r2SCAN run on tetragonal CdZrN₂ [I4₁/amd] finished: unit cell volume (16 atoms) = 208.0 Å³
HSE06 run on hexagonal TaNiGe [P6₃mc] finished: unit cell volume (6 atoms) = 85.71 Å³, volume per atom = 14.29 Å³
r2SCAN run on cubic Y₃ScO₆ [Ia3̄] finished: unit cell volume (80 atoms) = 1131 Å³
PBEsol run on K2NiF4-type Sr₂ZrO₄ finished: unit cell volume = 214.0 Å³, number of atoms in the cell = 14, volume per atom = 15.28 Å³
PBEsol run on NiAs-type SnAu finished: unit cell volume (4 atoms) = 90.18 Å³, volume per atom = 22.54 Å³
rev-vdW-DF2 run on trigonal ZrWSnS₆ [P3m1] finished: unit cell volume = 188.0 Å³, number of atoms in the cell = 9, volume per atom = 20.89 Å³
r2SCAN+rVV10 run on Tl5YS4 [R3m] finished: unit cell volume (hexagonal axes, Z = 3) = 847.8 Å³, volume per atom = 28.26 Å³
r2SCAN+rVV10 run on tetragonal BeSi₂Sb₂ [I4̄] finished: unit cell volume = 1871 Å³, number of formula units Z = 16
MS1 run on rhombohedral Y₂ZnGeO₆ [R3̄] finished: unit cell volume (hexagonal axes) = 339.4 Å³, number of formula units Z = 3
PBEsol run on VRh7 [P-6m2] finished: unit cell volume (Z = 1) = 107.1 Å³
r2SCAN+rVV10 run on orthorhombic Hf₂IrSi₂ [Immm] finished: unit cell volume (Z = 2) = 161.2 Å³
rVV10 run on CeCu2Si2 [I4/mmm] finished: unit cell volume (Z = 2) = 166.9 Å³
r2SCAN+SOC run on CaScCu2Si2 [P-3m1] finished: unit cell volume (Z = 1) = 105.4 Å³
PBEsol run on cubic YAl₁₂ [Fm3̄m] finished: unit cell volume = 1283 Å³, number of atoms in the cell = 52
PBE+D3(BJ) run on monoclinic NbWS₃Se [C2/m] finished: unit cell volume (Z = 4) = 448.0 Å³
r2SCAN run on RuO2 [Pbcn] finished: unit cell volume (12 atoms) = 124.1 Å³, volume per atom = 10.34 Å³
r2SCAN+rVV10 run on thiospinel FeCr₂S₄ finished: unit cell volume (56 atoms) = 975.0 Å³
PBEsol run on orthorhombic K₂TlPO₄ [Imm2] finished: unit cell volume (Z = 2) = 274.1 Å³
rigid-ion Morse (force field) run on benitoite (BaTiSi₃O₉) finished: unit cell volume (28 atoms) = 386.0 Å³, volume per atom = 13.78 Å³
PBE+D3 run on OsTe2 [Pa-3] finished: unit cell volume = 263.0 Å³, number of atoms in the cell = 12
r2SCAN+rVV10 run on rhombohedral Tl₃Sc₃US₈ [R3̄m] finished: unit cell volume (hexagonal axes, Z = 3) = 1124 Å³, volume per atom = 24.97 Å³
PBEsol run on trigonal InGa₅AsSb₅ [P3m1] finished: unit cell volume = 342.1 Å³, number of atoms in the cell = 12, volume per atom = 28.51 Å³
r2SCAN+rVV10 run on Hf3NbC2N2 [P-6m2] finished: unit cell volume = 93.63 Å³, number of atoms in the cell = 8, volume per atom = 11.70 Å³
r2SCAN run on MgSiP2 [P41212] finished: unit cell volume (Z = 4) = 345.1 Å³
PBEsol run on triclinic WVSi₄ [P1̄] finished: unit cell volume = 77.79 Å³, number of formula units Z = 1
r2SCAN run on rhombohedral TiV₂C₂ [R3̄m] finished: unit cell volume (hexagonal axes, Z = 3) = 159.0 Å³
MACE-MPA-0 (machine-learned potential) run on hexagonal Cs₆O₂ICl [P6̄m2] finished: unit cell volume = 410.9 Å³, number of formula units Z = 1
PET-OMat-S (machine-learned potential) run on cubic PbSn [Pm3̄m] finished: unit cell volume = 61.10 Å³, number of formula units Z = 1
r2SCAN run on tetragonal CsZnAs [P4/nmm] finished: unit cell volume = 173.0 Å³, number of formula units Z = 2
r2SCAN run on CoRh9Ir2 [P4/mmm] finished: unit cell volume (12 atoms) = 163.7 Å³
r2SCAN run on tetragonal Y₂Sc₂O [P4/mmm] finished: unit cell volume = 109.3 Å³, number of formula units Z = 1, volume per atom = 21.86 Å³
r2SCAN run on tetragonal SrAu₂MgSn [I4̄m2] finished: unit cell volume (Z = 2) = 241.5 Å³, volume per atom = 24.15 Å³